Computed values

r2SCAN run on AlAs3BIn (P3m1), P3m1 order with 50% unlike pairs finished: energy per atom referenced to the P3m1-ordered phase with 33% unlike pairs = -36.01 meV/atom
r2SCAN run on BiO6PtTe (P-31c) finished: Im ε_inter at ħω = 0.5 eV = 10, Im ε_inter at ħω = 0.75 eV = 13, Im ε_inter at ħω = 1 eV = 7.1, Im ε_inter at ħω = 1.25 eV = 4.3, Im ε_inter at ħω = 1.5 eV = 0.58, Im ε_inter at ħω = 2 eV = 0.06
r2SCAN+U run on AsClO2V (P21/m) finished: electron band mass = 1.60 m₀
r2SCAN+rVV10 run on (H3O)2SnF6·2H2O (P21/c) finished: occupation n_5s per Sn atom = 0.5, mean energy of the filled tin 5s states measured from the valence band edge = -5.59 eV, occupation n_5p per Sn atom = 0.7, mean energy of the filled tin 5p states measured from the valence band edge = -3.25 eV, occupation n_2p per O atom = 5.0, mean energy of the filled oxygen 2p states measured from the valence band edge = -3.23 eV
r2SCAN with HSE06 band edges run on magnesium cadmium oxide (Mg5CdO6) (C2/m), H_i, in the growth that favours it most finished: ΔE_f(q = +1) with the Fermi energy at the VBM = -0.59 eV, ΔE_f(q = -1) with the Fermi energy at the VBM = 7.28 eV
r2SCAN run on V3Ru3Ir2 intermetallic (Pmmm) finished: total DOS at the Fermi energy calculated with SOC = 0.89 per eV per atom, cohesive energy with SOC = 5.96 eV/atom
r2SCAN+rVV10 run on Pt2GaSe3 (P-3m1) finished: Pt 5d partial density of states at the Fermi level per eV per Pt atom = 0.17, Ga 4s partial density of states at the Fermi level per eV per Ga atom = 0.078, Ga 4p partial density of states at the Fermi level per eV per Ga atom = 0.30, Se 4p partial density of states at the Fermi level per eV per Se atom = 0.14
r2SCAN run on ErNiSn intermetallic (Pnma) finished: small-sphere absorption in water over the 400–700 nm range = 16 μm²/μm³, small-sphere absorption in water over the 700–1350 nm range = 6.8 μm²/μm³